First-principles data

Au2CrO2 (space group P-3m1, trigonal), constrained to the Ag2CrO2 lattice by r2SCAN => near-E_F spin polarization 84.94 %, largest atomic spin magnetic moment 2.427 μB
CaCrF6 (space group R-3m), on the lattice of SrCrF6 by r2SCAN => near-E_F spin polarization 100 %, largest atomic spin magnetic moment 1.804 μB
V3RuRh4 (space group Amm2), Mn substituting for V (site 1 of 3), 1 in 12 by r2SCAN => near-E_F spin polarization 5.22 %, largest atomic spin magnetic moment 3.632 μB
GaU (space group Cmmm, orthorhombic), initial space group Cmcm by r2SCAN => near-E_F spin polarization -0.29 %
EuPd5 (space group P6/mmm, hexagonal), constrained to the EuNi5 lattice by PBEsol => near-E_F spin polarization 70.08 %, largest atomic spin magnetic moment 6.364 μB
Al5MnRh6 (space group Cmmm, orthorhombic), (010) facet, 6.3 Å thick by PBEsol (remark: doubtful) => near-E_F spin polarization 2.96 %
FeS5TeV2 (space group Cm, monoclinic) by LDA (remark: doubtful) => near-E_F spin polarization -53.54 %
Al2Fe3 (space group Fdd2, orthorhombic), under biaxial strain of -2.4% in the (010) plane, other dimensions fixed by r2SCAN => near-E_F spin polarization -36.92 %, largest atomic spin magnetic moment 2.386 μB
quadruple perovskite AgCu3O12V4, neutral Va_O defect, 40-atom simulation cell by r2SCAN+D3(BJ) => near-E_F spin polarization 93.50 %, net μ_spin per cell 2 μB, largest atomic spin magnetic moment 0.771 μB
Bi2Eu2OYb2 (space group I4/mmm, tetragonal), under biaxial strain of +4.5% in the (001) plane, other dimensions fixed by r2SCAN (remark: 4f moments left out) => near-E_F spin polarization 99.23 %, largest atomic spin magnetic moment 6.579 μB
Li2OsCl6 (space group R-3) by r2SCAN => near-E_F spin polarization -99.37 %, largest atomic spin magnetic moment 1.310 μB
IrMn7 (space group Fm-3m), -0.5% uniaxial strain along [001] by PBEsol (remark: doubtful) => near-E_F spin polarization 6.56 %